First-principles data

We ran r2SCAN+DMFT at 600 K with a fixed double counting on Ga$_{3}$Ti$_{5}$ (space group #140) and found that its percentage of magnetic-ion-derived states at the poorer edge of the DMFT gap E$_{g}$, reported as 0 if E$_{g}$ is zero or set by a wide band is 0.00 % and its electronic heat capacity coefficient by DMFT is 29.76 mJ/(mol K²). We ran r2SCAN+DMFT at 600 K with a fixed double counting on Al$_{4}$Fe$_{3}$Li (space group #139) (double counting: fixed, bands: r2scan, kelvin: 600) and found that its percentage of magnetic-ion-derived states at the poorer edge of the DMFT gap E$_{g}$, reported as 0 if E$_{g}$ is zero or set by a wide band is 0.00 % and its electronic heat capacity coefficient by DMFT is 13.6 mJ/(mol K²). We ran r2SCAN+DMFT at 600 K with a fixed double counting on Sn$_{9}$Ni$_{3}$Co$_{9}$Zr$_{8}$Sc (space group #157) and found that its percentage of magnetic-ion-derived states at the poorer edge of the DMFT gap E$_{g}$, reported as 0 if E$_{g}$ is zero or set by a wide band is 0.00 % and its electronic heat capacity coefficient by DMFT is 132 mJ/(mol K²). When Al$_{2}$CuCo$_{3}$Ti$_{2}$ (space group #224) (double counting: fixed, bands: pbesol, kelvin: 600) is calculated with PBEsol+DMFT at 600 K with a fixed double counting, the percentage of magnetic-ion-derived states at the poorer edge of the DMFT gap E$_{g}$, reported as 0 if E$_{g}$ is zero or set by a wide band is 0.00 % and the electronic heat capacity coefficient by DMFT is 30.4 mJ/(mol K²). When SnCo$_{6}$La$_{12}$ (space group #204) (double counting: fixed, bands: pbesol, kelvin: 600) is calculated with PBEsol+DMFT at 600 K with a fixed double counting, the percentage of magnetic-ion-derived states at the poorer edge of the DMFT gap E$_{g}$, reported as 0 if E$_{g}$ is zero or set by a wide band is 0.00 % and the electronic heat capacity coefficient by DMFT is 25 mJ/(mol K²). We ran r2SCAN+DMFT at 600 K with a fixed double counting on Cr$_{2}$MoV$_{8}$ (space group #12) (double counting: fixed, bands: r2scan, kelvin: 600) and found that its percentage of magnetic-ion-derived states at the poorer edge of the DMFT gap E$_{g}$, reported as 0 if E$_{g}$ is zero or set by a wide band is 0.00 % and its electronic heat capacity coefficient by DMFT is 33.7 mJ/(mol K²). We ran PBEsol+DMFT at 600 K with a fixed double counting on GaV$_{2}$C (space group #194) and found that its percentage of magnetic-ion-derived states at the poorer edge of the DMFT gap E$_{g}$, reported as 0 if E$_{g}$ is zero or set by a wide band is 0.00 % and its electronic heat capacity coefficient by DMFT is 6.72 mJ/(mol K²). When nickelskutterudite (NiAs$_{3}$) is calculated with PBEsol+DMFT at 600 K with a fixed double counting, the percentage of magnetic-ion-derived states at the poorer edge of the DMFT gap E$_{g}$, reported as 0 if E$_{g}$ is zero or set by a wide band is 0.00 % and the electronic heat capacity coefficient by DMFT is 6.8 mJ/(mol K²). When Dy4NiAl (space group F-43m) is calculated with PBEsol+DMFT at 600 K with a fixed double counting (remark: 4f levels left out), the percentage of magnetic-ion-derived states at the poorer edge of the DMFT gap E$_{g}$, reported as 0 if E$_{g}$ is zero or set by a wide band is 0.00 % and the electronic heat capacity coefficient by DMFT is 13.26 mJ/(mol K²). When perovskite AlTi$_{3}$N is calculated with PBEsol+DMFT at 600 K with a fixed double counting, the percentage of magnetic-ion-derived states at the poorer edge of the DMFT gap E$_{g}$, reported as 0 if E$_{g}$ is zero or set by a wide band is 0.00 % and the electronic heat capacity coefficient by DMFT is 11.85 mJ/(mol K²). We ran PBEsol+DMFT at 600 K with a fixed double counting on AlNbTi$_{2}$ (space group #63) and found that its percentage of magnetic-ion-derived states at the poorer edge of the DMFT gap E$_{g}$, reported as 0 if E$_{g}$ is zero or set by a wide band is 0.00 % and its electronic heat capacity coefficient by DMFT is 8.08 mJ/(mol K²). We ran r2SCAN+DMFT at 600 K with a fixed double counting on ZnNiBa$_{2}$ (space group #160) and found that its percentage of magnetic-ion-derived states at the poorer edge of the DMFT gap E$_{g}$, reported as 0 if E$_{g}$ is zero or set by a wide band is 0.00 % and its electronic heat capacity coefficient by DMFT is 5.40 mJ/(mol K²). When cubic Ti$_{2}$C is calculated with PBEsol+DMFT at 600 K with a fixed double counting, the percentage of magnetic-ion-derived states at the poorer edge of the DMFT gap E$_{g}$, reported as 0 if E$_{g}$ is zero or set by a wide band is 0.00 % and the electronic heat capacity coefficient by DMFT is 3.3 mJ/(mol K²). We ran PBEsol+DMFT at 600 K with a fixed double counting on Ti$_{3}$Hf (space group #191) (double counting: fixed, bands: pbesol, kelvin: 600) and found that its percentage of magnetic-ion-derived states at the poorer edge of the DMFT gap E$_{g}$, reported as 0 if E$_{g}$ is zero or set by a wide band is 0.00 % and its electronic heat capacity coefficient by DMFT is 9.612 mJ/(mol K²). We ran PBEsol+DMFT at 600 K with a fixed double counting on SnTc$_{2}$Ti$_{3}$ (space group #123) and found that its percentage of magnetic-ion-derived states at the poorer edge of the DMFT gap E$_{g}$, reported as 0 if E$_{g}$ is zero or set by a wide band is 0.00 % and its electronic heat capacity coefficient by DMFT is 5.04 mJ/(mol K²). We ran PBEsol+DMFT at 600 K with a fixed double counting on VZnN$_{2}$ (space group #33) (double counting: fixed, bands: pbesol, kelvin: 600) and found that its percentage of magnetic-ion-derived states at the poorer edge of the DMFT gap E$_{g}$, reported as 0 if E$_{g}$ is zero or set by a wide band is 0.00 % and its electronic heat capacity coefficient by DMFT is 25.2 mJ/(mol K²).